DFT results

[SevenNet-l3i5 (machine-learned potential)] Pt₃Ag (space group No. 123): unit cell volume (4 atoms) = 64.90 Å³, volume per atom = 16.23 Å³
[PET-MAD-S 1.6 (machine-learned potential)] L12 ScPt₃ (space group No. 221): unit cell volume = 63.10 Å³, number of atoms in the cell = 4
[HSE06 hybrid DFT] Fe7InC2 (space group Fm-3m): unit cell volume (40 atoms) = 478.0 Å³
[optPBE-vdW] Sr₄TeSe₃ (space group No. 166): unit cell volume (hexagonal axes) = 790.8 Å³, number of atoms in the cell = 24
[r2SCAN meta-GGA] Sc2Ni (space group Fd-3m): unit cell volume = 1756 Å³, number of atoms in the cell = 96
[r2SCAN meta-GGA] cubic CdIn₂S₄: unit cell volume = 1301 Å³, number of atoms in the cell = 56
[r2SCAN+rVV10] SrPbCu₂O₂S₂ (space group No. 156): unit cell volume (8 atoms) = 143.8 Å³
[r2SCAN meta-GGA] W17O47 (space group P2/m): unit cell volume = 860.2 Å³, number of formula units Z = 1, volume per atom = 13.44 Å³
[MACE-MPA-0 (machine-learned potential)] RbNaCdTe₂ (space group No. 10): unit cell volume = 379.3 Å³, number of atoms in the cell = 10
[rev-vdW-DF2] Ta₃Nb₃S₄ (space group No. 38): unit cell volume (20 atoms) = 348.3 Å³
[vdW-DF-cx] MoMn₆Co (space group No. 187): unit cell volume = 88.60 Å³, number of atoms in the cell = 8
[r2SCAN meta-GGA] Na₄SSe (space group No. 123): unit cell volume (6 atoms) = 145.6 Å³, volume per atom = 24.26 Å³
[r2SCAN meta-GGA] Sr₂Ag₃In₄Al (space group No. 115): unit cell volume = 252.1 Å³, number of formula units Z = 1
[r2SCAN+rVV10] NiSeO4 (space group Cmcm): unit cell volume (Z = 4) = 272.6 Å³
[r2SCAN+rVV10] TmMg₂SbN₄ (space group No. 13): unit cell volume (16 atoms) = 182.1 Å³
[r2SCAN meta-GGA] Ag₂FeSe₂O₆ (space group No. 166) (remark: not the ground state): unit cell volume (hexagonal axes) = 440.8 Å³, number of atoms in the cell = 33
[DFT (PBEsol)] TaZn2 (space group Cmmm): unit cell volume (Z = 4) = 180.1 Å³, volume per atom = 15.01 Å³
[r2SCAN+U] Mg₁₅Ni₁₆CrO₃₂ (space group No. 139): unit cell volume = 1181 Å³, number of atoms in the cell = 128
[r2SCAN meta-GGA] BaZrF6 (space group P21/c): unit cell volume = 454.1 Å³, number of atoms in the cell = 32
[r2SCAN meta-GGA] alpha-BiB3O6 (space group C2): unit cell volume = 227.4 Å³, number of atoms in the cell = 20
[HSE12s] ZrVCu₂Si₄ (space group No. 99): unit cell volume (Z = 1) = 111.3 Å³
[SevenNet-0 (machine-learned potential)] InSbO₄ (space group No. 65): unit cell volume = 154.0 Å³, number of atoms in the cell = 12, volume per atom = 12.83 Å³
[DFT (PBEsol)] BiGaS₂Te (space group No. 44): unit cell volume = 614.9 Å³, number of atoms in the cell = 20
[PET-OMat-S (machine-learned potential)] Co₃Ir (space group No. 221): unit cell volume = 47.35 Å³, number of atoms in the cell = 4
[r2SCAN meta-GGA] LaZnPN (space group R3m): unit cell volume (hexagonal axes) = 237.4 Å³, number of formula units Z = 3
[WC] Co₃Si₂Ge (space group No. 164): unit cell volume (Z = 1) = 66.63 Å³, volume per atom = 11.10 Å³
[DFT-LDA] gillespite I (BaFeSi₄O₁₀): unit cell volume (64 atoms) = 884.5 Å³
[r2SCAN meta-GGA] Hf₄InGa (space group No. 12): unit cell volume (12 atoms) = 248.7 Å³, volume per atom = 20.73 Å³
[PET-OMat-S (machine-learned potential)] Au3Ag (space group P-6m2): unit cell volume (4 atoms) = 71.72 Å³, volume per atom = 17.93 Å³
[optB86b-vdW] PaCl5 (space group C2/c): unit cell volume (24 atoms) = 715.7 Å³, volume per atom = 29.82 Å³
[r2SCAN meta-GGA] Ac₃Cu₄Si₄ (space group No. 71): unit cell volume (22 atoms) = 460.2 Å³
[r2SCAN meta-GGA] Al2PN (space group P-3m1): unit cell volume (8 atoms) = 126.0 Å³